{"compound": "Fe2HoSi2", "space_group": "I4/mmm, tetragonal", "method": "r²SCAN", "volume of the unit cell [Å³]": 153.9, "number of formula units Z": 2}